First-principles data

We ran MS2 on ScPdGa5 (P4/mmm) and found that its volume of the conventional unit cell is 119.1 Å³, its number of formula units Z is 1 and its volume per atom is 17.01 Å³.